Ra11Bi10 in Immm | r2SCAN+rVV10 | calculated density 8.12 g/cm³ | energy relative to the most stable decomposition products -1 meV atom⁻¹ | energy of cohesion 3.11 eV per atom | density of states at the Fermi level 0.06 per eV per atom
Ta75P25 glass | DFT (r2SCAN) (remark: a learned potential made the glass) | mass density (ρ) 14.1 g/cm³
CoGe7 in R-3m | DFT (r2SCAN) | calculated density 6.04 g/cm³ | energy relative to the most stable decomposition products 71 meV atom⁻¹ | energy of cohesion 3.94 eV per atom | density of states at the Fermi level 0.25 per eV per atom
Ti2Mn2Sn in Cmmm | DFT (r2SCAN) | calculated density 6.24 g/cm³
MgCdZn2O4 in I-42m | DFT (r2SCAN) | calculated density 5.39 g/cm³ | energy relative to the most stable decomposition products 72 meV atom⁻¹ | energy of cohesion 3.94 eV per atom
hcp Co | DFT (r2SCAN) | calculated density 9.23 g/cm³ | energy relative to the most stable decomposition products 42 meV atom⁻¹ | energy of cohesion 4.67 eV per atom | density of states at the Fermi level 0.79 per eV per atom [expt.: density 8.9 g/cm³ (α, hexagonal), cohesive energy 426 kJ/mol, or 4.42 eV per atom (enthalpy of atomization)]
Au4In3Sn in I4/mmm | DFT (r2SCAN) | calculated density 11.3 g/cm³
Ba4CuN3 in P21/c | r2SCAN+rVV10 | calculated density 5.55 g/cm³ | energy relative to the most stable decomposition products 57 meV atom⁻¹ | energy of cohesion 3.99 eV per atom
Ni7AlP in Pmmm | DFT-LDA | calculated density 8.14 g/cm³ | density of states at the Fermi level 0.63 per eV per atom
amorphous B37Si35Al28 oxide | r2SCAN+rVV10 (remark: a learned potential made the glass) | mass density (ρ) 2.249 g/cm³ | modulus of elasticity 59.467 GPa | cation coordination number (mean) 3.716 | average bond distance 1.590 angstrom | formation energy per atom -2.849 eV per atom
Pt3AlO2 in P3m1 | DFT (r2SCAN) | calculated density 14.83 g/cm³ | energy relative to the most stable decomposition products 41 meV atom⁻¹ | energy of cohesion 5.81 eV per atom | density of states at the Fermi level 0.69 per eV per atom
ScHfP2 in I41/amd | r2SCAN+rVV10 | calculated density 6.56 g/cm³ | energy relative to the most stable decomposition products 10 meV atom⁻¹ | energy of cohesion 6.09 eV per atom | density of states at the Fermi level 0.34 per eV per atom
MnPt7Ge2 in I4/mmm | DFT (r2SCAN) | calculated density 16.29 g/cm³ | energy relative to the most stable decomposition products 3 meV atom⁻¹ | energy of cohesion 5.53 eV per atom | density of states at the Fermi level 0.41 per eV per atom
Y2TaReB8 in Pmc21 | DFT (r2SCAN) | calculated density 8.21 g/cm³ | energy relative to the most stable decomposition products 3 meV atom⁻¹ | energy of cohesion 6.82 eV per atom
Ta4NbVC3 in P3m1 | DFT (r2SCAN) | calculated density 12.44 g/cm³ | average distance from each atom to its closest neighbor 2.159 angstrom | lattice parameter a 3.087 angstrom | length of lattice vector c 14.62 angstrom | average distance from the V site to its 3 nearest neighbors 2.077 angstrom
Zn2In2S5 in R3m | optB86b-vdW | calculated density 4.34 g/cm³ | energy relative to the most stable decomposition products 72 meV atom⁻¹
CoRu2S6 in Pbca | r2SCAN+rVV10 | calculated density 5.75 g/cm³ | energy relative to the most stable decomposition products 13 meV atom⁻¹ | energy of cohesion 4.74 eV per atom | density of states at the Fermi level 0.12 per eV per atom
Bi2ZrSnS6 in Cmc21 | r2SCAN+rVV10 | calculated density 5.28 g/cm³ | energy relative to the most stable decomposition products 33 meV atom⁻¹ | energy of cohesion 4.14 eV per atom
NaLiSrSiO4 in I-4 | DFT (r2SCAN) | calculated density 3.65 g/cm³ | energy relative to the most stable decomposition products 19 meV atom⁻¹ | energy of cohesion 5.35 eV per atom
YRu in Pm-3m, NM calculation | DFT (r2SCAN) | calculated density 8.09 g/cm³ | energy of cohesion 5.50 eV per atom | density of states at the Fermi level 0.602 per eV per atom
BPON2 in Cc | DFT (r2SCAN) | calculated density 3.32 g/cm³ | energy relative to the most stable decomposition products 129 meV atom⁻¹ | energy of cohesion 5.60 eV per atom
AgAu in P4/mmm, 3 + 3 superlattice | DFT (r2SCAN) | calculated density 14.38 g/cm³
MgHgSe2 in I-42d | r2SCAN+rVV10 | calculated density 5.80 g/cm³ | energy relative to the most stable decomposition products 36 meV atom⁻¹ | energy of cohesion 2.82 eV per atom
CuScBiCrO6 in Cm | DFT (r2SCAN) | calculated density 6.763 g/cm³ | average distance from each atom to its closest neighbor 1.945 angstrom | lattice parameter a 9.782 angstrom | unit-cell parameter b 5.278 angstrom | average nearest-neighbor distance around Bi (CN = 5) 2.298 angstrom | average nearest-neighbor distance around Sc (CN = 5) 2.125 angstrom
Mg2CdZn2Te5 in I-4m2 | r2SCAN+rVV10 | calculated density 4.91 g/cm³ | energy relative to the most stable decomposition products 15 meV atom⁻¹ | energy of cohesion 2.80 eV per atom
amorphous 64.9ZrO2·21.3TiO2·6.4La2O3·7.4HfO2 | r2SCAN+rVV10 (remark: a learned potential made the glass) | mass density (ρ) 5.558 g/cm³ | modulus of elasticity 129.313 GPa | cation coordination number (mean) 6.422 | average bond distance 2.146 angstrom | formation energy per atom -3.620 eV per atom
CsSc2ZrSbTe3 in R3m | DFT (r2SCAN) | calculated density 5.61 g/cm³ | energy of cohesion 4.17 eV per atom | density of states at the Fermi level 0.286 per eV per atom
amorphous Ge15As34Se51 | r2SCAN+rVV10 (remark: a learned potential made the glass) | mass density (ρ) 4.39 g/cm³
Fe8Be8AlSi7 in I4mm | DFT (r2SCAN) | calculated density 5.33 g/cm³ | energy relative to the most stable decomposition products 53 meV atom⁻¹ | energy of cohesion 4.55 eV per atom | density of states at the Fermi level 0.33 per eV per atom
Zr4Si5Se in Cmcm | DFT (r2SCAN) | calculated density 5.47 g/cm³ | energy relative to the most stable decomposition products 67 meV atom⁻¹ | energy of cohesion 5.75 eV per atom | density of states at the Fermi level 0.29 per eV per atom
InZrSbO6 in P21 | r2SCAN+rVV10 | calculated density 6.59 g/cm³ | energy relative to the most stable decomposition products 33 meV atom⁻¹ | energy of cohesion 5.60 eV per atom
CrGe4 in Pmma | DFT (r2SCAN) | calculated density 5.46 g/cm³ | energy relative to the most stable decomposition products 57 meV atom⁻¹ | energy of cohesion 3.75 eV per atom | density of states at the Fermi level 0.11 per eV per atom